Calculated properties

monoclinic GdNbO₄
functional: r2SCAN, quasi-harmonic to first order
r²SCAN orientation-averaged coefficient of linear thermal expansion at 300 K: 10.5 ppm/K
average linear thermal expansion coefficient from 300 to 1000 K calculated with r2SCAN: 11.6 ppm/K
r2SCAN-calculated mean Grüneisen constant at 300 K: 1.70
(∂P/∂T)_V at 300 K (r2SCAN): 4.25 MPa/K

MgTa2N3 (P63/mcm)
functional: r2SCAN, quasi-harmonic to first order
r²SCAN orientation-averaged coefficient of linear thermal expansion at 300 K: 5.6 ppm/K
average linear thermal expansion coefficient from 300 to 1000 K calculated with r2SCAN: 7.01 ppm/K
r2SCAN-calculated mean Grüneisen constant at 300 K: 1.67
(∂P/∂T)_V at 300 K (r2SCAN): 4.86 MPa/K

orthorhombic Cu₃Si (Pmmn)
functional: r2SCAN, quasi-harmonic to first order
r²SCAN orientation-averaged coefficient of linear thermal expansion at 300 K: 17.0 ppm/K
average linear thermal expansion coefficient from 300 to 1000 K calculated with r2SCAN: 17.8 ppm/K
r2SCAN-calculated mean Grüneisen constant at 300 K: 2.41
(∂P/∂T)_V at 300 K (r2SCAN): 8.01 MPa/K
observed: Cu3Si (phase not stated): linear thermal expansion coefficient = 14.6 10⁻⁶/K